r2SCAN with HSE06 band edges run on Zn2GaO2N (Cmc21, No. 36) finished: p-type pinning level above the valence band edge = 2.25 eV, depth of the n-type pinning level below EC = -0.77 eV
r2SCAN+rVV10 with HSE06 band edges run on Te2SeO7 (Pmn21) finished: p-type pinning level above the valence band edge = 0.91 eV
r2SCAN with HSE06 band edges run on Ti3O3N2 (Cm, No. 8) (remark: Its two limits cross in one growth, so at every Fermi level some native defect's formation energy is below zero, and by these energies the crystal would disorder or decompose in that growth) finished: p-type pinning level above the valence band edge = 2.42 eV, depth of the n-type pinning level below EC = 0.89 eV
r2SCAN with HSE06 band edges run on Ge7Si9 (Pm, No. 6) finished: p-type pinning level above the valence band edge = -1.55 eV, depth of the n-type pinning level below EC = -0.75 eV
r2SCAN+rVV10 with HSE06 band edges run on MgGa2SnAs4 (I-42m) finished: p-type pinning level above the valence band edge = 0.54 eV, depth of the n-type pinning level below EC = 0.16 eV
r2SCAN+rVV10 with HSE06 band edges run on fibrous red P (P-1) finished: p-type pinning level above the valence band edge = -0.18 eV, depth of the n-type pinning level below EC = -0.01 eV
r2SCAN with HSE06 band edges run on Zn4V2O9 (P21) finished: p-type pinning level above the valence band edge = 1.49 eV
r2SCAN with HSE06 band edges run on Ag6Mo10O33 (P-1, No. 2) finished: p-type pinning level above the valence band edge = 1.46 eV, depth of the n-type pinning level below EC = 0.89 eV